rhombohedral PbHf(BO₃)₂ (R3̄); r²SCAN; volume of the conventional unit cell (hexagonal axes, 30 atoms): 369.0 Å³
rhombohedral InGaNSb (R3m); MACE-MPA-0 (machine-learned potential); unit cell volume (hexagonal axes): 266.7 Å³; number of atoms in the cell: 12; volume per atom: 22.22 Å³